Computed values

Task: estimate the r2SCAN meta-GGA result for CaZn2Al2 (I4/mmm).
Answer: constant-volume heat capacity at 50 K 28.5 J/(mol K), constant-volume heat capacity at 100 K 73.0 J/(mol K), constant-volume heat capacity at 200 K 107.0 J/(mol K), constant-volume heat capacity at 298 K 116.0 J/(mol K), constant-volume heat capacity at 600 K 122.5 J/(mol K) and constant-volume heat capacity at 1000 K 124.0 J/(mol K)

Q: What does r2SCAN meta-GGA give for Ca4IrGe (C2/c)?
A: The distance to the convex hull is 48 meV atom⁻¹, the cohesive energy E_c is 3.72 eV atom⁻¹, the Fermi-level density of states is 0.49 per eV per atom, the Sommerfeld parameter γ from the bare DOS at E_F is 6.90 mJ/(mol K²), the theoretical density is 4.20 g/cm³ and the heat of formation with spin-orbit effects included is -0.487 eV atom⁻¹.

Q: What does PET-OMAD-S (machine-learned potential) give for stannite Cu2HgSiTe4 (I-42m)?
A: The mean coefficient of linear thermal expansion at T = 300 K is 7.094 ×10⁻⁶ K⁻¹, the Grüneisen constant γ at 300 K is 0.796, the Cp (300 K) is 191.36 J/(mol K) and the absolute entropy at 298.15 K is 342.88 J/(mol K).

Q: What does PBEsol+DMFT give for CrCu3Te4 (P-43m)?
A: The γ is 60.928 mJ/(mol K²).

Task: estimate the a learned potential, harmonic, on a structure that the potential relaxed and DFT didn't result for Na2BaSiO4 (I-42m).
Answer: upper-to-lower edge frequency ratio of the lowest phonon band gap (machine-learning potential, 1 if no gap) 1.05, vibrational zero-point energy calculated with a machine learning force field 67.4 meV atom⁻¹ and vibrational entropy at 298 K from a machine-learning potential 174.4 J/(mol K)

Q: What does PBEsol+DMFT give for A15 Mo3Sn (Pm-3n) (biaxially strained by +1.6% in the (110) plane)?
A: The γ is 6.656 mJ/(mol K²).

Q: What does r2SCAN+rVV10 give for SnSb3 (Pmm2)?
A: The distance to the convex hull is 22 meV atom⁻¹, the cohesive energy E_c is 2.95 eV atom⁻¹, the Fermi-level density of states is 0.44 per eV per atom, the Sommerfeld parameter γ from the bare DOS at E_F is 4.12 mJ/(mol K²), the theoretical density is 6.84 g/cm³ and the heat of formation with spin-orbit effects included is 0.017 eV atom⁻¹.

Task: estimate the r2SCAN meta-GGA result for Fe13Zn3 (Amm2).
Answer: distance to the convex hull 26 meV atom⁻¹, cohesive energy E_c 4.05 eV atom⁻¹, Fermi-level density of states 0.61 per eV per atom, Sommerfeld parameter γ from the bare DOS at E_F 22.9 mJ/(mol K²) and theoretical density 7.93 g/cm³

Task: estimate the r2SCAN meta-GGA result for B2 MgAg (Pm-3m).
Answer: distance to the convex hull 0.0 meV atom⁻¹, cohesive energy E_c 2.50 eV atom⁻¹, Fermi-level density of states 0.27 per eV per atom, Sommerfeld parameter γ from the bare DOS at E_F 1.28 mJ/(mol K²) and theoretical density 6.09 g/cm³
Experimentally, MgAg (Pm-3m) has a density of 6.111 g/cm³ (beta', single crystal, 77 K).

Q: What does r2SCAN+rVV10 give for a-GeSbSe (atomic ratio Ge:Sb:Se = 32:32:36) (remark: a learned potential made the glass)?
A: The vibrational entropy at 300 K is 5.09 k_B per atom and the zero-point vibrational energy is 24.2 meV atom⁻¹.

Task: estimate the PBEsol+DMFT result for Co2HfZr2S8 (C2/m).
Answer: γ 19.46 mJ/(mol K²)

Q: What does r2SCAN meta-GGA give for CaMg5As4 (P-3m1)?
A: The vibrational entropy S_vib at T = 50 K is 25 J/(mol K), the vibrational entropy S_vib at T = 100 K is 94 J/(mol K), the vibrational entropy S_vib at T = 200 K is 220 J/(mol K), the vibrational entropy S_vib at T = 298 K is 308 J/(mol K), the vibrational entropy S_vib at T = 600 K is 475 J/(mol K) and the vibrational entropy S_vib at T = 1000 K is 601 J/(mol K).